First-principles data

| Compound | Symmetry | Functional | Theoretical density [g/cm³] |
|---|---|---|---|
| In3CrF6 | Fm-3m | r2SCAN+U | 4.82 |